First-principles data

When Fe3Li2Na3O15Ti2Zr2 (space group P3) is calculated with DFT-r2SCAN, the magnetization allowing for noncollinear spins is 0.00 T and the net magnetic moment per magnetic atom with unconstrained spin directions is 0.00 μ_B.